1. ordered LiI0.5Br0.5 (space group I-42d): PBEsol E_form -1.51 eV per atom
2. β-GaAlO3, Mg atom occupying an Al lattice site, under the most favorable growth conditions for the defect: r2SCAN with HSE06 band edges (remark: further charges may be stable) ΔEf(q = +1) with the Fermi energy at the VBM 2.88 eV, ΔEf(q = 0) with the Fermi energy at the VBM 1.94 eV, ΔEf(q = -1) with the Fermi energy at the VBM 3.24 eV
3. CsAuBr2 (space group R-3m): r2SCAN+rVV10 me* in the ab plane 0.86 m0, effective mass of electrons along the crystallographic c axis 0.51 m0
4. SrMnF6 (space group R-3m): r2SCAN+rVV10 mh* (harmonic average over directions) 4.157 m0, maximum spin magnetic moment on a single atom 2.560 Bohr magnetons
5. Sc6Ir7Al16 (space group Fm-3m), (110) surface, outermost layer Sc2Ir3Al8, subsurface 2 Al: r2SCAN vacuum work function 4.54 eV
6. TiAuGa2 (space group P4/mmm): r2SCAN atomic volume 15.9 Å^3/atom
7. cobalt trifluoride (CoF3) (space group P4/mbm): r2SCAN+U shifted to the HSE06 gap RI (long-wavelength limit) 1.62, electronic dielectric constant 2.63, refractive index at 589 nm 1.66, long-wavelength birefringence 0.051, birefringence (λ = 589 nm) 0.058, Abbe number 20 [measured: CoF3 (R-3c): refractive index 1.726 (at 589 nm, along c)]
8. Fe6AlB2 (space group Immm): r2SCAN mean Fe Bader volume 11.6 Å^3, mean Al Bader volume 6.2 Å^3, mean B Bader volume 8.5 Å^3
9. CaAgSb (space group P63mc): r2SCAN+rVV10 elastic modulus c11 116 GPa, elastic modulus c12 56.7 GPa, elastic modulus c13 29.7 GPa, elastic modulus c33 79.4 GPa, elastic modulus c44 37.7 GPa
10. Ba3(VO)2(PO4)4 (space group P-1), N atom occupying an O lattice site, Wyckoff position 2i (0.05, 0.48, 0.13), chemical potentials set by the decomposition products: r2SCAN with HSE06 band edges ΔEf(q = +3) with the Fermi energy at the VBM 0.77 eV, ΔEf(q = +2) with the Fermi energy at the VBM 1.13 eV, ΔEf(q = +1) with the Fermi energy at the VBM 2.60 eV, ΔEf(q = 0) with the Fermi energy at the VBM 4.58 eV, ΔEf(q = -1) with the Fermi energy at the VBM 6.65 eV
11. Y2Al3Si4 (space group Cmce): r2SCAN imaginary part of the interband dielectric function at 3 eV 24, imaginary part of the interband dielectric function at 5 eV 8.0
12. monoclinic lanthanum phosphate: MS2 E_form -3.13 eV per atom [measured: formation enthalpy -1912.5 kJ/mol (monoclinic, 298 K)]